| compound | symmetry | case | theory | remark | result |
|---|---|---|---|---|---|
| bilayer YGaI | - | - | r2SCAN+rVV10 | this method failed a lab check: normal stiffness | interfacial normal stiffness 35.4 GPa/nm |
| Al2Te5 | C2/m | - | r2SCAN+rVV10 | - | calculated band-gap energy 1.17 eV |
| BaZn2Si2O7 | Cmcm | Zn vacancy | r2SCAN with HSE06 band edges | further charges may be stable | unpaired-electron count n_unp at a net charge of +2 0.00; unpaired-electron count n_unp at a net charge of -1 1; unpaired-electron count n_unp at a net charge of -2 0.00 |
| CrAu₂ | I4/mmm | [001] axis strained uniaxially by -1.2% | LDA | - | magnetic moment 0.00 μB per atom |
| Ge₈Se₇S | P1̄ | T/K = 600 | r2SCAN+rVV10 | - | single-grain lattice thermal conductivity κl (a axis, 100 nm grain) 2.4 W/mK; single-grain lattice thermal conductivity κl (b axis, 100 nm grain) 2.4 W/mK; grain-interior phonon thermal conductivity parallel to c at 100 nm grain size 0.81 W/mK |
| CdGa4Sb4Se | R3m | (11-20) surface, ending in CdGa4Sb4Se over CdGa4Sb4Se, from the bulk band edges | r2SCAN+rVV10 | - | CBM depth below vacuum 4.26 eV |
| SrCaSe₂ | P4/nmm | vacancy on the Se sublattice (V_Se), 2c site (0.25, 0.25, 0.38) | r2SCAN+rVV10 with HSE06 band edges | further charges may be stable | unpaired-electron count n_unp at a net charge of +2 0.00; unpaired-electron count n_unp at a net charge of +1 1; unpaired-electron count n_unp at a net charge of 0 0.00 |
| Y2MnRh3 | R-3m | - | r2SCAN | - | magnetic moment 0.00 μB per atom |
| C₁₆H₂₀O₂P₂ | P2₁/c | - | r2SCAN+rVV10 | - | conduction-band density-of-states effective mass 9.2 m₀; effective density of states at the conduction band edge at room temperature 7e+20 cm^-3; energy offset of the second conduction band from the first 0.00 eV; hole effective mass mh* 5.4 m₀; density-of-states mass md* for holes 6.2 m₀; Nv at room temperature 3.9e+20 cm^-3 |
| Sr₂ZnTeO₆ | C2/m | conduction electrons | r2SCAN+SOC | - | Seebeck coefficient (1e+18 cm⁻³ doping, 300 K) -363 μV/K; Seebeck coefficient (1e+19 cm⁻³ doping, 300 K) -176 μV/K; Seebeck coefficient (1e+20 cm⁻³ doping, 300 K) -51 μV/K |
| Ba2Pt6SnAs | C2/m | - | r2SCAN | - | resistivity × MFP, worst axis 46.7 ×10⁻¹⁶ Ω m² |
| CuAl₂Se₃I | Cm | - | r2SCAN | without LO-TO splitting | highest optical phonon frequency at Γ 386 cm⁻¹ |